Computed values

According to r²SCAN, the (0001) surface of Hf6FePb2 (P-62m, #189) (remark: on (0001), with the saddle 1.04 eV below the gas) has a r2SCAN H2O(g) dissociative chemisorption barrier of 0.00 eV.

According to r²SCAN, the (010) surface of AgSn2Sb3 (Cc) (remark: on (010), O next to Sn, H to Sb) has a r2SCAN H2O(g) dissociative chemisorption barrier of 0.44 eV, a H2O dissociation barrier relative to the adsorbed molecule at the r2SCAN level of 1.00 eV, a DFT-r2SCAN transition-state energy for bond cleavage in H2O of 0.441 eV and a r2SCAN dissociative adsorption energy of H2O (adjacent fragments) of -0.45 eV.